compound	space group	case	method	calculated bandgap [eV]
Sc5ZrPt4	P4/mmm, #123	-	r²SCAN	0.00
BaZnCd6	P4/mmm	-	HISS+SOC	0.00
Y2GeTaN5	Cmc21, #36	-	HSE06	1.14
ordered Sr0.5Ca0.5Se2	C2, #5	-	PBE0	2.11
ZrGe0.35Si0.65O4	I41/a, #88	configurationally random alloy	HSE06	5.96
Co3InSn2	P6/mmm, #191	-	r²SCAN	0.00
YPu2I6	C2/m, #12	-	HSE06	0.00
ScAlO3	Pmc21	on the lattice of YAlO3	r²SCAN	3.99
Ti5C4N	Immm, #71	(010) plane strained biaxially by +2.25%	OFR2	0.00
CsSbS2	P21/c, #14	-	PBE0	3.29
CdMnGeO4	Pnma, #62	-	r²SCAN+U+rVV10	0.76
ordered Sc0.75In0.25N	Pmmm, #47	(010) plane strained biaxially by +2.4%	HSE12	2.09